First-principles data

compound, symmetry, functional, shear modulus of elasticity [GPa], elastic modulus [GPa], Poisson coefficient, mass density [g cm⁻³], bulk modulus [GPa], universal anisotropy
CaAgAs, Pnma, r2SCAN, 38.8, 97.3, 0.25, 5.75, 65.8, 0.06
ScRhIrSn, I4̄m2, r2SCAN, 92.3, 238, 0.29, 11.6, 187, 0.24